Q: What does DFT (PBEsol) give for TiPdIrAu in I-4m2 (on the lattice of TiPdNiAu)?
A: The ab-plane ρ × λ is 15.18 10⁻¹⁶ Ω m² and the bulk resistivity × MFP, c direction is 8.999 10⁻¹⁶ Ω m².

Task: estimate the DFT (PBEsol) result for Ba3 Ca1 in Fm-3m, no. 225.
Answer: ab-plane ρ × λ 24.29 10⁻¹⁶ Ω m² and bulk resistivity × MFP, c direction 24.33 10⁻¹⁶ Ω m²